HSE gives MoWO6 (space group P2_12_12_1, No. 19) a magnetization M of 0.00 μ_B/atom.
DFT-LDA predicts that CNH6F (space group R3m, No. 160) has a V/N of 7.7 Å^3/atom.
PET-MAD-S 1.6 (machine-learned potential) predicts that Zr2Sn (space group Pnma) has a softest optical mode frequency at q = 0 (negative if unstable) of 57.01 cm⁻¹.
r2SCAN+rVV10 gives Sr6IrPt (space group Amm2) a spectral reflectance R(λ) at 450 nm of 41 %, a spectral reflectance R(λ) at 550 nm of 50 %, a spectral reflectance R(λ) at 633 nm of 53 % and a spectral reflectance R(λ) at 650 nm of 53 %.
optB88-vdW gives the PtIr (10-11) surface (space group R-3m, No. 166) (7.1 Å thick film) an electronic density of states near the Fermi level (within about 0.2 eV) of 1.487 states/eV per atom.
r²SCAN predicts that Ga4RhNi2Sr (space group R-3m, No. 166) has a L* value of 76, a color coordinate a* of 1, a CIELAB b* of 8 and a chroma in the CIE L*a*b* colour space of 8.
r²SCAN gives CsAs4F13 (space group I-4, No. 82) a shear modulus of 6.7 GPa, a modulus of elasticity in tension of 17.6 GPa, a Poisson's coefficient ν of 0.31, a theoretical density of 3.70 g/cm³, a K of 15.2 GPa and a universal anisotropy index A^U of 0.63.
r2SCAN+rVV10 gives HgSb4Se7 (space group P-3m1, No. 164) an effective mass of electrons of 0.14 mₑ.
r2SCAN+rVV10 predicts that Cs2Te2 (space group Pbam, No. 55) has an average Bader charge of Cs of 0.75 e and an average Bader charge of Te of -0.75 e.
r²SCAN predicts that PuLi2Cl6 (space group P4_2/mnm, No. 136) has an effective mass of electrons of 9.80 mₑ.
r²SCAN predicts that CaRuP (space group P4/nmm) has an absorptive part ε2 of the interband dielectric function averaged from 800 to 2500 nm of 15.
r²SCAN gives GaCu2Sc3 (space group P4/mmm, No. 123) an ε1 at 633 nm of -0.56 and an ε2 at 633 nm of 16.
r2SCAN+U and PBEsol+U gives inverse spinel Ga2NiO4 (space group P4_122, No. 91) a maximum polar LO phonon wavenumber of 713 cm⁻¹.
vdW-DF-cx predicts that Hf2CuSb3 (space group P-4m2, No. 115) has an electronic density of states near the Fermi level (within about 0.2 eV) of 0.522 states/eV per atom.
r²SCAN gives Al5Pt2Ca (space group Immm, No. 71) a g(EF) of 0.27 per eV per atom.
r²SCAN gives Zr3Hf2ScN6 (space group C2/m, No. 12) a bulk modulus K of 261 GPa.
r2SCAN with HSE06 band edges gives Cd on Ag's site in Ag2SeO3 (space group P21/c) (site 4e at 0.23 0.08 0.13, in equilibrium with the phases into which the crystal would decompose) a formation energy with the Fermi level at midgap of 0.75 eV.
r2SCAN+rVV10 gives CuPd3O4 (space group Pmna) (temperature: 300) (remark: without scattering by spins) a r2SCAN Boltzmann-transport lattice thermal conductivity κl along the best-conducting direction at 300 K of 59.94 W/(m K), a lattice contribution to the thermal conductivity at 300 K (directional average, single isotope per element, r2SCAN + BTE) of 62.09 W/(m K), a phononic thermal conductivity κph parallel to the crystallographic a axis at 300 K from the BTE at the r2SCAN level of 58.73 W/(m K), a r2SCAN lattice thermal conductivity κL in the b direction at 300 K from the phonon Boltzmann equation of 52.38 W/(m K) and a lattice contribution to the c-axis thermal conductivity at 300 K from Boltzmann transport theory at the r2SCAN level of 59.94 W/(m K).
r2SCAN + spin-orbit coupling gives orthorhombic inverse perovskite Ca3SiO (space group Pnma, No. 62) (remark: The undoped crystal's own electrons and holes change the coefficient by 10 μV/K or more up to 10¹⁸ per cm³ at 600 K and up to 10¹⁹ at 900 K, and the second set's often at heavier doping and lower temperature too. Those values hang on the gap, and on giving electrons and holes the same relaxation time. r2SCAN usually makes a gap too narrow. HSE06 gives these bands a gap of 0.62 eV) an intrinsic S at T = 600 K (DOS scattering model) of -38 μV K⁻¹ and an intrinsic S at T = 900 K (DOS scattering model) of -13 μV K⁻¹.
rev-vdW-DF2 gives BSe (space group R-3m, No. 166) (at p = 3 GPa) a V/N of 15.3 Å^3/atom.
r²SCAN gives MgFe3Ni4Sb4 (space group P-43m) a theoretical density of 7.47 g/cm³, a formation energy with respect to competing phases of 72 meV/atom, an atomization energy per atom of 3.87 eV atom⁻¹ and a total DOS at the Fermi energy of 0.41 per eV per atom.
r2SCAN+U shifted to the HSE06 gap gives Mn2K3Br2F5 (space group I4/mmm, No. 139) a RI at 589 nm (polarization ⊥ c) of 1.60 and an index of refraction for c-polarized light (589 nm) of 1.65.
r2SCAN+D4 predicts that GeSiSe3 (space group P2_1/c, No. 14) has a formation energy per atom of -0.36 eV atom⁻¹.
HSE06 + spin-orbit coupling predicts that holes in NiLa4O8 (space group Cmmm, No. 65) has a S (300 K, doping 1e+18 cm⁻³) of 715 μV K⁻¹, a S (300 K, doping 1e+19 cm⁻³) of 517 μV K⁻¹, a S (300 K, doping 1e+20 cm⁻³) of 320 μV K⁻¹ and a S (300 K, doping 1e+21 cm⁻³) of 134 μV K⁻¹.